Computed values

InN₂Y (space group Cmmm) by DFT-PBEsol (remark: doubtful) -> static relative permittivity 44
B₂CsO₆Ta (space group Pmn2₁) by DFT-r2SCAN -> static relative permittivity 14